Calculated properties

formula	space group	functional	result
NbSbTe$_{2}$	P$\bar{3}$m1	r2SCAN+rVV10	unit cell volume 230.5 Å³; number of formula units Z 2; volume per atom 28.81 Å³
NiMgKF$_{6}$	Imma	PBE+U	unit cell volume (Z = 4) 535.7 Å³
Zn$_{2}$Ni$_{6}$Sc$_{3}$	Im$\bar{3}$m	r²SCAN	unit cell volume (Z = 4) 622.6 Å³
In$_{4}$Ir$_{3}$Ru	Im$\bar{3}$m	r2SCAN+rVV10	unit cell volume 263.0 Å³; number of atoms in the cell 16